Simulation summary

Crystal  Symmetry  Functional  Result
SrCu(CO3)2  P-1  r²SCAN+U  conventional cell volume 117.6 Å³; number of atoms in the cell 10; volume per atom 11.76 Å³
RuIr2NiSi8  Cm  GGA-PBE  conventional cell volume (24 atoms) 358.9 Å³
Al1 Cr2 Cu1 Se6  R3  DFT-LDA  conventional cell volume (hexagonal axes) 557.8 Å³; number of atoms in the cell 30
GaInAsN  P3m1  PET-OMat-S (machine-learned potential)  conventional cell volume 236.6 Å³; number of atoms in the cell 12; volume per atom 19.72 Å³
Ga2 P1 Se1  P42/m  r²SCAN+rVV10  conventional cell volume (16 atoms) 382.1 Å³
γ-TiAl  P4/mmm  GGA-PBE  conventional cell volume 32.42 Å³; number of formula units Z 1; volume per atom 16.21 Å³
Al1 Ga2 P3  I-4m2  PET-OMAD-S (machine-learned potential)  conventional cell volume (12 atoms) 242.8 Å³; volume per atom 20.23 Å³
Nb1 Pt1 Se1 Sn2 Te7  Pm  r²SCAN+D3(BJ)  conventional cell volume (Z = 1) 351.7 Å³; volume per atom 29.31 Å³
Ge4 Sn1  C2/m  r2SCAN meta-GGA  conventional cell volume 502.7 Å³; number of atoms in the cell 20; volume per atom 25.14 Å³
hexagonal diamond Si  P63/mmc  r2SCAN meta-GGA  conventional cell volume 80.48 Å³; number of atoms in the cell 4
In1 Sc1  P4/mmm  r2SCAN meta-GGA  conventional cell volume 44.58 Å³; number of atoms in the cell 2; volume per atom 22.29 Å³
HfZr3Zn8  P3m1  GGA-PBEsol  conventional cell volume 192.3 Å³; number of atoms in the cell 12
Al3 In5 P2 Sb6  Pm  GGA-PBEsol  conventional cell volume 478.2 Å³; number of formula units Z 1; volume per atom 29.89 Å³
Br6 Cs1 In2 Y1  R3  MS1  conventional cell volume (hexagonal axes, 30 atoms) 1284 Å³; volume per atom 42.81 Å³
Ba1 Cu2 S2  I41/amd  HSE06 hybrid DFT  conventional cell volume 507.2 Å³; number of atoms in the cell 20; volume per atom 25.36 Å³
Pt1 Sb1 Y1  F-43m  PBE0  conventional cell volume 282.7 Å³; number of atoms in the cell 12